Within r2SCAN+rVV10, triclinic C18H18N4NiO6 in P-1 is found to have a dE_g/dP of -166 meV/GPa, a calculated band-gap deformation potential dE_g/d ln V of 3.34 eV, a calculated change in the smallest direct energy gap per unit volumetric strain of 2.97 eV and a bulk modulus −V(∂P/∂V) of 20.2 GPa.
tetragonal RaMnSbF in P4/nmm was studied in r2SCAN + SOC, where its magnetocrystalline anisotropy constant equals 0.65 MJ/m³ and its magnetocrystalline anisotropy (MCA) equals 0.42 meV per magnetic atom.
orthorhombic Pb3SiGe4 in Amm2 was studied in PET-MAD-S 1.6 (machine-learned potential) (remark: metallic, and in good metals electrons carry most of the heat; the lattice part leaves out scattering by electrons, so may be too high), where its minimum optical phonon frequency ω_min at the Γ point (imaginary modes negative) equals 28.73 1/cm, its average lattice thermal conductivity at 300 K equals 6.814 W/(m·K) and its average lattice thermal conductivity of the isotopically pure crystal at 300 K equals 6.977 W/(m·K).
Within r2SCAN+rVV10, monoclinic Tl3ThNp2Te6 in C2/m is found to have a per-atom electron population of the occupied Tl(6s) states of 1.9, an EF-referenced center of mass of the occupied Tl 6s partial DOS of -6.24 eV, a per-atom electron population of the occupied Tl(6p) states of 1.0, a per-atom electron population of the occupied Th(6d) states of 2.5, a per-atom electron population of the occupied Th(5f) states of 0.6 and an EF-referenced center of mass of the occupied Th 5f partial DOS of -2.63 eV.
Within DFT (LDA), the (110) surface of monoclinic Sr2Sc2O5 in C2/m (7.7 Å slab) is found to have a valence band maximum below the vacuum level of 4.26 eV.
Within DFT (r2SCAN), K3Na2AgF9 in C2/m is found to have a main component Vzz of the EFG tensor at Na of -0.18 ×10²¹ V/m², a Na quadrupolar asymmetry parameter ηQ of 0.16, a magnitude of the Na quadrupole coupling constant of 0.463 MHz, a highest nuclear quadrupole resonance frequency of sodium of 0.233 MHz, a main component Vzz of the EFG tensor at Ag of 13.9 ×10²¹ V/m² and an Ag quadrupolar asymmetry parameter ηQ of 0.01.
triclinic EuGeS3 in P-1 was studied in r2SCAN+rVV10, where its energy separation to the next valence band of the same spin equals 0.00 eV and its magnitude of the VBM offset between spin channels equals 2.38 eV.
Within DFT (r2SCAN), orthorhombic BiSbO3 in Pna2_1 ([100] axis strained uniaxially by +1.5%) is found to have a minimum optical phonon frequency ω_min at the Γ point (imaginary modes negative) of 34.48 1/cm, a one-third of the trace of the high-frequency dielectric tensor of 4.939 and a long-wavelength refractive index n∞ averaged over polarisation directions of 2.222.
orthorhombic ScVB3 in Cmcm was studied in DFT (r2SCAN), where its ρλ product along the least favorable axis equals 22.7 ×10⁻¹⁶ Ω m².
Within r2SCAN with hybrid band edges, the Hf0.8Al0.2O1.9/4H-SiC insulator-semiconductor interface (remark: a learned potential made the glass; this method failed a lab check: barrier for electrons) is found to have an electron tunneling barrier of 1.082 eV.
Within r2SCAN + SOC, RuAl2 in I4/mmm (remark: The undoped crystal's own electrons and holes change the coefficient by 10 μV/K or more up to 10¹⁹ per cm³ at 300 K, up to 10²⁰ at 600 K and up to 10²⁰ at 900 K, and the second set's often at heavier doping and lower temperature too. Those values hang on the overlap, and on giving electrons and holes the same relaxation time. HSE06 gives these bands a gap of 0.45 eV) is found to have a ni at 300 K of 4.3e+19 cm⁻³, a ni at 600 K of 1e+20 cm⁻³ and a ni at 900 K of 2e+20 cm⁻³.
Within r2SCAN+rVV10 with HSE06 band edges, an interstitial H atom in orthorhombic ordered BaSe0.8S0.2 in Immm (optimal growth conditions for forming the defect) is found to have an E_form at the VBM (q = +1) of -0.08 eV and an E_form at the VBM (q = -1) of 3.49 eV.
orthorhombic Y2Ti3O9 in Pnma was studied in DFT (r2SCAN), where its mh* (∥ c) equals 1.3 m_0, its a-axis hole effective mass equals 14 m_0 and its hole effective mass along b equals 16 m_0.
Within r2SCAN+rVV10 with HSE06 band edges, CdGeAs2 (110)/CdSnP2 (110) (remark: not checked against measurements) is found to have a barrier height for holes going from CdGeAs2 to CdSnP2 of 0.41 eV and a barrier height for electrons going from CdSnP2 to CdGeAs2 of -0.33 eV.
Within r2SCAN+rVV10, RbSc2Br6 in C2/m is found to have an energy above the hull (EAH) of 22 meV/atom, a cohesive energy per atom of 3.92 eV atom⁻¹ and a calculated density of 3.50 g/cm3.
Within hybrid DFT (HSE06), rhombohedral chromium(III) selenide is found to have a calculated single-spin-channel band gap of 2.01 eV.